Computed values

[r2SCAN] Y₄CoGa₃ in Pmm2: hull distance = 69 meV per atom, E_coh = 4.26 eV atom⁻¹, electronic density of states at the Fermi level N(EF) = 0.64 per eV per atom, bare Sommerfeld coefficient = 12.08 mJ/(mol K²), ρ = 5.59 g/cc
[r2SCAN] NdZn₅ in P6/mmm: hull distance = 0.0 meV per atom, electronic density of states at the Fermi level N(EF) = 0.32 per eV per atom, bare Sommerfeld coefficient = 4.56 mJ/(mol K²), ρ = 7.57 g/cc